Calculations on the point defect V_Zn in Zn₂MgN₂ in P-3m1 with DFT-HSE06 yield a trap level E_t − E_v (2−/4+) of 0.29 eV and a trap depth E_c − E_t (2−/4+) of 1.16 eV.